First-principles data

At the HSE06+BSE level, Ba$_{2}$YTaO$_{6}$ (space group C2/m) (on the lattice of Ba2LaTaO6) shows a binding energy of the lowest direct exciton of 0.773 eV and a refractive index at 589 nm with excitons of 2.134.